Computed values

| compound | space group | case | method | remark | net moment [μB per atom] |
|---|---|---|---|---|---|
| orthorhombic AgPtNi5Ir | I2_12_12_1 | - | r2SCAN meta-GGA | doubtful | 0.62 |
| orthorhombic Pd2NiCdO6 | Cmmm | - | r²SCAN+U | - | 0.00 |
| monoclinic Sn2MoS2Se4 | C2/m | - | DFT-LDA | - | 0.09 |
| Yb2Cu3(TeO3)4Cl4 | P-1 | - | r²SCAN+rVV10 | - | 0.00 |
| orthorhombic OsNO2F6 | Cmmm | at 6 GPa | r2SCAN meta-GGA | - | 0.30 |
| Fe3PtNi2 | Cmmm | - | SCAN | - | 1.72 |
| MgFe2O3 | C2/m | at 3 GPa | N12 | not the ground state | 0.00 |
| trigonal TiMg3ScSb4 | P3m1 | - | r²SCAN+rVV10 | - | 0.00 |
| rhombohedral RuSr3NaO6 | R-3c | - | r2SCAN meta-GGA | - | 0.00 |
| sylvanite AuAgTe4 | - | - | r²SCAN+rVV10 | - | 0.00 |
| tetragonal Cd2PuLaAs2O2 | P4mm | - | r2SCAN meta-GGA | - | 0.00 |
| monoclinic CuNi4Fe | C2/m | - | r2SCAN meta-GGA | - | 0.92 |